Simulation summary

DFT (PBEsol) run on CuMoNb2 [P4/mmm] finished: average volume per atom = 15.5 Å³/atom
r2SCAN and r2SCAN+rVV10 run on Ag2ZnGeTe4 [I-4] finished: static dielectric constant ε_0 = 13.7